Calculated properties

r2SCAN run on MoCr2 in Fd-3m finished: ω_p = 3.48 eV, root-mean-square Fermi velocity = 2.15 ×10⁵ m/s, ρ·λ = 9.96 ×10⁻¹⁶ Ω m²
r²SCAN+rVV10 run on Ag2RuBr6 in R-3 finished: E_f = -0.40 eV per atom
r²SCAN+rVV10 run on orthorhombic BaAg2SbTe4 in I222, orthorhombic finished: closest Ag–Te contact distance = 2.73 Å, closest Sb–Te contact distance = 2.87 Å, closest Ba–Te contact distance = 3.59 Å
r2SCAN run on tetragonal Ta2VSi2 in P4/mbm, tetragonal finished: N(E) within ~0.4 eV of E_F = 0.573 states/eV per atom